First-principles data

Within r2SCAN, CsTaB2O6 (space group Pmn21) is found to have an electron Frohlich coupling of 3.25, an electron polaron binding of 221 meV, an electron polaron mass of 1.6 m_e and a mean longitudinal polar phonon of 65 meV.